Calculated properties

When C$_{26}$H$_8$F$_2$N$_4$S$_4$ [#2] is calculated with r²SCAN+rVV10 shifted to the HSE06 gap, the efficiency of an ideal solar cell 0.5 μm thick by direct absorption is 21.7 %.

When B1 lead(II) selenide (element: Pb) is calculated with r²SCAN+rVV10, harmonic, the root-mean-square displacement of Pb along one axis at 298 K by r2SCAN is 0.127 Å.